Calculated properties

[DFT (r2SCAN)] tetragonal PtPb4 in #125: unit cell volume = 275.7 Å³, number of formula units Z = 2
[DFT (r2SCAN)] trigonal BaSrMg4N4 in #164: unit cell volume = 150.1 Å³, number of atoms in the cell = 10, volume per atom = 15.01 Å³
[DFT (r2SCAN)] RbPbTaO4 in P21/m: unit cell volume = 310.8 Å³, number of formula units Z = 2
[DFT-PBE] orthorhombic LaLuAl2O6 in #44: unit cell volume (20 atoms) = 212.7 Å³